DFT results

| formula | space group | theory | result |
|---|---|---|---|
| CsScIn4Te8 | C2/m | r2SCAN+rVV10 | net magnetic moment 0.00 μB/formula unit |
| MgZnNbO₂F₃ | #31 | DFT-r2SCAN | net moment per formula unit 0.00 μB |
| Ni2HfGa | P63/mmc | DFT-r2SCAN | magnetic moment per formula unit 0.00 μB |
| ScV₅Si₅ | #12 | DFT-PBE | total magnetic moment 0.00 μB/formula unit |
| ScHf₅N₆ | #12 | DFT-r2SCAN | total magnetic moment 0.00 μB per formula unit |
| Fe6NiPd5 | Immm | DFT-r2SCAN | total magnetic moment 20.85 μB per formula unit |
| AgCuF₅ | #2 | DFT-r2SCAN | magnetic moment per formula unit 0.00 μB |
| Ga₃AlN₄ | #6 | DFT-HSE06 | total magnetic moment per formula unit 0.00 μB |